Calculated properties

MgCdSn2As4 [I-4], holes; HSE06+SOC; highest power factor normalised by the relaxation time at room temperature with a Seebeck coefficient of magnitude no less than 100 microvolts per K: 6.6 ×10¹⁰ W/(m K² s); highest power factor normalised by the relaxation time at 600 K with a Seebeck coefficient of magnitude no less than 100 microvolts per K: 26 ×10¹⁰ W/(m K² s)
La$_{2}$ZnO$_{4}$ [#62], n-type conduction; r2SCAN+SOC; maximum power factor divided by relaxation time at 900 K: 13 ×10¹⁰ W/(m K² s)
Na$_{3}$VOS$_{3}$ [#36], free holes; HSE06+SOC; maximum power factor divided by relaxation time at room temperature: 4.4 ×10¹⁰ W/(m K² s); maximum power factor divided by relaxation time at 600 K: 6.0 ×10¹⁰ W/(m K² s); maximum power factor divided by relaxation time at 900 K: 7.1 ×10¹⁰ W/(m K² s)
cubic Rh3DyC [Pm-3m], hole transport; HSE06; maximum power factor divided by relaxation time at room temperature: 2.6 ×10¹⁰ W/(m K² s); maximum power factor divided by relaxation time at 600 K: 10 ×10¹⁰ W/(m K² s); maximum power factor divided by relaxation time at 900 K: 21 ×10¹⁰ W/(m K² s)